RbBa5Nb2Te10 (space group I422) (u: 5.4, double counting: fixed, bands: pbesol, kelvin: 600) was studied in PBEsol+DMFT at 600 K with U = 5.4 eV and a fixed double counting, paramagnetic, where its paramagnetic DMFT band gap equals 0.0 eV, its mass enhancement m*/m from DFT+DMFT equals 1.39, its coefficient of the T-linear electronic heat capacity per formula unit in DMFT equals 42.8 mJ/(mol K²), its max. long-lived local moment mz (DMFT, PM phase) equals 0.48 μ_B and its maximum instantaneous local moment along a single axis (DMFT) equals 1.80 μ_B.
Within r²SCAN+rVV10, NaSc5Te8 (space group C2/m, monoclinic) is found to have an average partial charge on sodium by Bader partitioning of 0.91 e, an average partial charge on scandium by Bader partitioning of 1.68 e and an average partial charge on tellurium by Bader partitioning of -1.17 e.
Hole transport in RbSmSe2 (space group R-3m, rhombohedral) was studied in r²SCAN + spin-orbit coupling, where its Seebeck coefficient at 900 K and a carrier concentration of 1e+18 cm⁻³ equals 641 uV/K, its Seebeck coefficient at 900 K and a carrier concentration of 1e+19 cm⁻³ equals 444 uV/K, its Seebeck coefficient at 900 K and a carrier concentration of 1e+20 cm⁻³ equals 256 uV/K and its Seebeck coefficient at 900 K and a carrier concentration of 1e+21 cm⁻³ equals 118 uV/K.
Within r2SCAN, YPd2Si (space group Pnma, orthorhombic) is found to have an electric field gradient Vzz at Si of 1.85 ×10²¹ V/m² and a η of the EFG at Si of 0.78.
(C4H4N2)(C4H4O4) (space group P-1, triclinic) was studied in r²SCAN+rVV10 shifted to the HSE06 gap, where its n (λ = 589 nm, E at 36° to c) equals 1.47, its n(589 nm) at 48° from the a axis equals 1.83 and its n(589 nm) at 20° from the b axis equals 1.93.
CaMgS2 (space group P4/mmm, tetragonal) (biaxially strained by +3.6% in the (001) plane) was studied in r2SCAN, where its cell volume per atom equals 21.8 Å³/atom.
Y2GeSi2 (space group Immm, orthorhombic) was studied in r2SCAN, where its hyperbolic spectral bandwidth Δ(ħω) equals 0.00 eV and its mean imaginary dielectric constant ε₂ due to interband transitions at wavelengths of 800 to 2500 nm equals 36.
Within r2SCAN, Ca4SnO5 (space group P2/m, monoclinic) is found to have a ρ of 4.07 g cm⁻³, a formation energy ΔEcp relative to the most competing phases of 81 meV atom⁻¹, a cohesive energy Ec of 5.39 eV atom⁻¹ and a N(EF) of 0.02 per eV per atom.
PdGa (space group Pm-3m, cubic) was studied in HSE06, where its single-crystal elastic constant C44 equals 41.02 GPa, its VRH Poisson's ratio equals 0.401, its longitudinal sound velocity vl (polycrystalline) equals 4.313 km s⁻¹, its polycrystalline transverse sound velocity equals 1.752 km s⁻¹ and its Debye characteristic temperature from elastic data equals 241.1 K.
tetragonal scheelite BiVO4 was studied in G0W0 with the Bethe-Salpeter equation (from r²SCAN), where its theoretical optical bandgap at the G0W0/BSE level equals 3.19 eV, its energy of the lowest-lying direct excitonic state at the G₀W₀+BSE level equals 3.25 eV and its theoretical electron–hole binding energy counted in the optical gap E_opt equals 0.31 eV.
RuOCl2 (space group Immm, orthorhombic) (temp. 600 K) was studied in r²SCAN+rVV10 (remark: These force constants put the top of the spectrum at 860 cm⁻¹, where frozen waves give 912, so the fit is doubtful), where its median vg (heat carriers, highest-κ direction) equals 4.5 km s⁻¹ and its τ_median of heat carriers along the axis of largest κ equals 4.1 ps.
Within r²SCAN+rVV10, the ε-GaSe(0001)/trigonal AgScSe2(10-10) interface is found to have an interfacial work of separation of 0.245 J/m2, a minimum interfacial distance of 3.62 angstrom and an interface dipole barrier of -0.185 eV.
Within r²SCAN+rVV10, the B3 AlSb(110)/cubic PbS(100) interface is found to have an interfacial work of separation of 0.694 J/m2 and a minimum interfacial distance of 2.32 angstrom.
Within r2SCAN, Ca2ZrS4 (space group Pbam, orthorhombic) is found to have an energy above the convex hull of 23 meV atom⁻¹, a cohesive energy Ec of 5.25 eV atom⁻¹ and a ρ of 3.11 g cm⁻³.
Within HSE06 + spin-orbit coupling, LaCoC2 (space group Cc, monoclinic) is found to have a Seebeck coefficient S (undoped, DOS scattering, 300 K) of -382 uV/K, a Seebeck coefficient S (undoped, DOS scattering, 600 K) of -174 uV/K and a Seebeck coefficient S (undoped, DOS scattering, 900 K) of -97 uV/K.
Within HSE06, TiSnVS6 (space group P-31c, trigonal) is found to have a maximum site-projected spin moment of 1.415 μ_B.
Within r2SCAN, NaCd2ZnF8 (space group Cmmm) is found to have a n(Cd 4d) per atom summed over filled states of 9.9, a normalized first moment of the occupied Cd 4d projected density of states about the VBM of -4.92 eV, a n(Zn 3d) per atom summed over filled states of 9.7, a normalized first moment of the occupied Zn 3d projected density of states about the VBM of -4.31 eV, a n(F 2p) per atom summed over filled states of 5.7 and a normalized first moment of the occupied F 2p projected density of states about the VBM of -1.91 eV.
Within r²SCAN+rVV10, the Ag2HgSiSe4(0 0 1) surface (space group I-42m, tetragonal) is found to have a surface ionization energy of 5.14 eV.
LiCaB9 (space group P4/mmm) was studied in r2SCAN, where its ρ equals 2.21 g cm⁻³, its formation energy ΔEcp relative to the most competing phases equals 6 meV atom⁻¹ and its cohesive energy Ec equals 5.80 eV atom⁻¹.
Within r2SCAN, the Ba3Ge2B6O16(0 1 1) surface (space group P-1, triclinic) is found to have a surface ionization energy of 6.46 eV.
Within HSE06 + spin-orbit coupling, hole transport in InSbS (space group Cm, monoclinic) is found to have a peak relaxation-time-normalized power factor at room temperature of 8.5 ×10¹⁰ W/(m K² s), a peak relaxation-time-normalized power factor at 600 K of 18 ×10¹⁰ W/(m K² s) and a peak relaxation-time-normalized power factor at 900 K of 30 ×10¹⁰ W/(m K² s).
Within HSE06, Cu4PtO5 (space group P2/m, monoclinic) is found to have a theoretical Eg of 0.00 eV.
Within r2SCAN, CuAlSTe (space group Cc, monoclinic) is found to have a lowest Γ-point phonon frequency excluding acoustic modes (imaginary reported as negative) of 72.41 cm⁻¹, a mean high-frequency relative permittivity of 7.490 and a polarization-averaged long-wavelength refractive index of 2.737.
Within r2SCAN, Ca3(BO3)2 (space group P-1, triclinic) is found to have an energy offset between the first and second valence bands of 0.51 eV.